DFT results

Q: What does r2SCAN meta-GGA give for HfRh2P2 (P-3m1, #164)?
A: The DOS(E_F) (with SOC) is 0.41 per eV per atom and the E_coh with spin-orbit coupling is 5.71 eV per atom.

Q: What does HSE06 hybrid DFT give for Ca2AuCu3 (Cm) (on the lattice of Ca2AuZn3)?
A: The average DOS within approximately ±0.2 eV of the Fermi level is 0.335 states/eV per atom.

Task: estimate the r2SCAN+rVV10 result for a Ba3As14(010) [P21/c]/In2O3(110) [Ia-3] junction.
Answer: W_sep 0.80 J/m^2, minimum interfacial distance 2.47 angstrom and interfacial dipole 0.63 eV

Task: estimate the r2SCAN meta-GGA result for NiPaU2S5 (Cmc21).
Answer: uranium 5f occupation number per atom 3.1, barycentre of the filled part of the U 5f band referenced to the Fermi energy -0.55 eV, sulfur 3p occupation number per atom 4.4 and barycentre of the filled part of the S 3p band referenced to the Fermi energy -4.36 eV

Task: estimate the DFT (PBEsol) result for Zn4SeS2Te (Cm).
Answer: polycrystalline longitudinal elastic wave velocity v_l 4.535 km/s, polycrystalline shear wave velocity 2.393 km/s and Θ_D (elastic) 284.0 K

Q: What does r2SCAN meta-GGA give for YCrB4-type YbAlB4?
A: The ⟨q_Bader⟩(Yb) is 1.48 e, the ⟨q_Bader⟩(Al) is 2.24 e and the ⟨q_Bader⟩(B) is -0.93 e.

Q: What does r2SCAN meta-GGA give for CaCuAu (C2/m, #12)?
A: The E_f is -0.49 eV per atom.

Q: What does r2SCAN+rVV10 with HSE06 band edges give for Si_Al in Al2SiTe (I-42d, #122)?
A: The zero-phonon line (ZPL) for hole capture at q = -1 is 1.12 eV, the reorganization energy for hole capture by the q = -1 defect is 0.54 eV, the mean phonon energy E_ph for capture of a hole by the -1 charge state is 24 meV, the Huang–Rhys factor S (lower bound, hole capture, q = -1) is 22.8, the classical nonradiative hole-trapping barrier (defect charge -1 before capture) is 0.16 eV and the E_em (radiative h⁺ capture, initial charge -1) is 0.59 eV.